compound; space group; theory; remark; result
BePbS2; Pmc21; B1WC; -; "unit cell volume 179.8 Å³; number of formula units Z 2"
Pd7Te; No. 225; DFT-r2SCAN; -; "unit cell volume 501.9 Å³; number of formula units Z 4"
D019 Mg3Y; -; r2SCAN+SOC; -; "unit cell volume 200.5 Å³; number of formula units Z 2; volume per atom 25.06 Å³"
Ba2Sr3Bi3; No. 193; DFT-r2SCAN; -; "unit cell volume (Z = 2) 668.0 Å³; volume per atom 41.75 Å³"
AgGaSeTe; No. 156; DFT-PBEsol; -; unit cell volume (Z = 1) 87.66 Å³
Ga2NAs; P3m1; DFT-PBEsol; -; "unit cell volume 66.54 Å³; number of formula units Z 1"
hexagonal SrAl2O4; No. 182; MACE-MPA-0 (machine-learned potential); -; "unit cell volume 203.0 Å³; number of atoms in the cell 14"
Ag3SbSe4; No. 31; r2SCAN+rVV10; -; "unit cell volume 418.4 Å³; number of formula units Z 2; volume per atom 26.15 Å³"
Sc2InGaO6; No. 187; SevenNet-0 (machine-learned potential); -; unit cell volume (10 atoms) 123.9 Å³
CdIrLi2; No. 139; DFT-r2SCAN; -; unit cell volume (8 atoms) 117.0 Å³
LiScTaCoCu2Al3; No. 6; DFT-HSE06; -; "unit cell volume 136.1 Å³; number of formula units Z 1"
Cu3Sn4; No. 12; PET-OMat-S (machine-learned potential); -; "unit cell volume (Z = 2) 282.6 Å³; volume per atom 20.18 Å³"
K2NaYb3S6; C2/m; DFT-PBEsol; -; "unit cell volume 566.9 Å³; number of atoms in the cell 24"
Mo2CSi; No. 194; PET-OMAD-S (machine-learned potential); -; "unit cell volume 100.0 Å³; number of atoms in the cell 8"
SnSiO4; No. 9; DFT-PBE; -; "unit cell volume 516.3 Å³; number of formula units Z 4; volume per atom 21.51 Å³"
Ag2CdSiSe2Te2; No. 5; DFT-r2SCAN; -; unit cell volume (16 atoms) 455.5 Å³
MgY2; No. 139; PET-OMat-S (machine-learned potential); -; "unit cell volume 174.5 Å³; number of formula units Z 2"
Al2SeS; Pmn21; PET-OMat-S (machine-learned potential); -; "unit cell volume 202.7 Å³; number of atoms in the cell 8"
MgZr7; No. 71; DFT-r2SCAN; -; "unit cell volume 372.7 Å³; number of atoms in the cell 16; volume per atom 23.30 Å³"
BiScO3; Pm-3m; PET-OMat-S (machine-learned potential); -; unit cell volume (Z = 1) 67.54 Å³
HfPd2Cu; P4/mmm; DFT-PBEsol; -; "unit cell volume 60.34 Å³; number of atoms in the cell 4"
ZrTa2C; No. 65; optPBE-vdW; -; unit cell volume (Z = 2) 131.9 Å³
Sn2CdHgSe4; Pm; HSE06+D3; doubtful: two programs disagree under rev-vdW-DF2; "unit cell volume 246.5 Å³; number of atoms in the cell 8"
VMoN2; No. 156; DFT-PBE; -; "unit cell volume (Z = 2) 75.29 Å³; volume per atom 9.412 Å³"
Ta2MnAu9; No. 123; DFT-r2SCAN; -; "unit cell volume 211.1 Å³; number of formula units Z 1"
CuInGeS4; No. 82; r2SCAN+rVV10; -; "unit cell volume (14 atoms) 306.6 Å³; volume per atom 21.90 Å³"
diamond cubic Si; Fd-3m; DFT-HSE06; -; unit cell volume (8 atoms) 161.0 Å³
Ca2PdInO6; P21/c; DFT-r2SCAN; -; unit cell volume (20 atoms) 243.6 Å³
Nb4B; No. 63; DFT-r2SCAN; -; "unit cell volume 1235 Å³; number of formula units Z 16; volume per atom 15.44 Å³"
Ir2AlGe2; No. 164; DFT-r2SCAN; -; "unit cell volume 79.15 Å³; number of formula units Z 1; volume per atom 15.83 Å³"
LaO; R3m; DFT-PBE; -; "unit cell volume (hexagonal axes) 136.4 Å³; number of atoms in the cell 6"
GeIn3SbSe7; No. 156; rev-vdW-DF2; -; "unit cell volume 313.0 Å³; number of atoms in the cell 12; volume per atom 26.09 Å³"